Crystal	Space group	System	Theory	Remark	Result
sulvanite-type Cu$_{3}$VTe$_{4}$	-	vanadium self-interstitial	r2SCAN+rVV10 with HSE06 band edges	further charges may be stable	zero phonon line (hole capture at charge 0) 0.60 eV; relaxation energy (hole capture at charge 0) 0.08 eV; emission peak if radiative (hole capture at charge 0) 0.52 eV; emission width at 300 K (hole capture at charge 0) 0.15 eV
monoclinic Tl$_{3}$BSe$_{3}$	P2$_{1}$/m	Se$_\text{i}$ defect	r2SCAN+rVV10 with HSE06 band edges	-	zero phonon line (electron capture at charge -1) 0.67 eV; relaxation energy (electron capture at charge -1) 0.38 eV; mean phonon energy (electron capture at charge -1) 18 meV; lower bound on the Huang Rhys factor (electron capture at charge -1) 20.7; classical barrier to nonradiative capture (electron capture at charge -1) 0.06 eV
CaIn2S4	Cccm	In on Ca's site	r2SCAN with HSE06 band edges	-	zero phonon line (electron capture at charge +1) 1.61 eV; relaxation energy (electron capture at charge +1) 0.89 eV; mean phonon energy (electron capture at charge +1) 25 meV; classical barrier to nonradiative capture (electron capture at charge +1) 0.15 eV; emission peak if radiative (electron capture at charge +1) 0.72 eV; emission width at 300 K (electron capture at charge +1) 0.53 eV
orthorhombic AgAlTeSe	I2$_{1}$2$_{1}$2$_{1}$	Si$_\text{Al}$ defect	r2SCAN+rVV10 with HSE06 band edges	-	zero phonon line (hole capture at charge -1) 1.61 eV; relaxation energy (hole capture at charge -1) 0.69 eV; emission peak if radiative (hole capture at charge -1) 0.92 eV; emission width at 300 K (hole capture at charge -1) 0.45 eV